## Na4OsH6 (R-3c, no. 167), at T = 300 K
r2SCAN meta-GGA results
kL (no isotope scattering): 3.1 W/m·K
lattice thermal conductivity at a grain size of 100 nm: 2.4 W/m·K
volumetric specific heat at constant volume: 1.99 MJ/(m³ K)